DFT results

1. BeZn3Se4 (R3m): r²SCAN cell volume V (hexagonal axes) 513.4 Å³, number of formula units Z 3
2. EuAsO4 (I41/a): r²SCAN volume of the conventional unit cell 293.0 Å³, number of formula units Z 4